Simulation summary

compound	symmetry	system	method	remark	energy of cleavage [J m⁻²]
BiNO4	Aem2	sheet, 1 layer	r2SCAN+D3(BJ)-ATM	-	0.22
Sb₂Te₅	C2/m	2D sheet, 1 monolayer	MACE-MPA-0+D3(BJ) (machine-learned potential)	-	0.48
Sc₂O₂ClBr	Pmm2	2D sheet, 3L	SevenNet-0+D3(BJ) (machine-learned potential)	-	0.23
Ni2AsSe2	P63/mmc	sheet, 2 layers	r2SCAN+D3(BJ)	-	0.63
PdP₂S₆	C2	2D sheet, 1 monolayer	rVV10	-	0.33
gallium monochloride	C2/m	2D sheet, 2L	rVV10	-	0.27
NaTaOCl₄	C2/m	2D sheet, 2L	r2SCAN+rVV10	doubtful: the cells may differ in a second way, such as a distortion that only some of them made, so their differences needn't come from the stated change	0.12
TaSe2	R-3m	sheet, 1 layer	optB88-vdW	-	0.42
LiSnBr₃	Cmc2₁	2D sheet, 2L	vdW-DF2	-	0.18
Bi₄Sb₂SeTe₈	Cm	2D sheet, 2L	SevenNet-0+D3(BJ) (machine-learned potential)	-	0.43
ordered PtS₀.₇₅Se₁.₂₅	Cm	2D sheet, 1 monolayer	HSE06+D3	-	0.34
Zn₂In₂S₅	R3m	2D sheet, 1 monolayer	r2SCAN+D3(BJ)	-	0.88
TaMoSe₄	Pm	2D sheet, 2L	rVV10	-	0.52
germanium carbide	P2/m	2D sheet, 2L	r2SCAN+D3(BJ)	-	0.44
molybdenum nitride trichloride	P1̄	2D sheet, 2L	rVV10	-	0.22
CoPS3	C2/m	sheet, 2 layers	rev-vdW-DF2	-	-0.04